Simulation summary

LAK gives In2AlPAs2 in P3m1 (at 3 GPa) an electron effective mass of 0.13 m_e.